GGA-PBEsol gives Bi5 Ga2 Sb1 Sn2 Zn2 [C2] a unit-cell volume of 788.4 Å³, a number of atoms in the cell of 24 and a volume per atom of 32.85 Å³.
r²SCAN predicts that Na2CaSnSTe3 [Cm] has a volume of the conventional unit cell of 597.0 Å³ and a number of atoms in the cell of 16.
GGA-PBEsol predicts that Mg5 Y1 [Cmmm] has a unit cell volume of 288.1 Å³ and a number of formula units Z of 2.
r²SCAN predicts that K1 S2 Sn1 [R-3m] has a unit cell volume (hexagonal axes) of 306.0 Å³ and a number of formula units Z of 3.
r²SCAN predicts that Co1 H3 Yb1 [Pm-3m] has a cell volume V of 43.10 Å³ and a number of atoms in the cell of 5.
GGA-PBEsol predicts that Mo1 O2 Rb2 S2 [C2/c] has a conventional cell volume (Z = 4) of 705.2 Å³ and a volume per atom of 25.18 Å³.
GGA-PBE gives Ba1 Ca1 Pb1 [Pnma] a volume of the conventional unit cell of 475.2 Å³ and a number of atoms in the cell of 12.
SevenNet-0 (machine-learned potential) predicts that Se4 Sn5 [I4/m] has a volume of the unit cell (18 atoms) of 535.6 Å³.
r2SCAN+D3(BJ) gives Cl1 H3 Sn1 [Cmc2_1] a cell volume V (20 atoms) of 358.9 Å³.
GGA-PBE gives C1 Gd3 Sb1 [Pm-3m] a unit cell volume (5 atoms) of 119.8 Å³ and a volume per atom of 23.97 Å³.
optB88-vdW gives Al2 S1 Se1 [R3m] a unit cell volume (hexagonal axes) of 288.9 Å³ and a number of atoms in the cell of 12.
GGA-PBEsol predicts that Ge1 Si3 Ta1 V3 [Pmm2] has a volume of the unit cell (Z = 1) of 110.1 Å³ and a volume per atom of 13.76 Å³.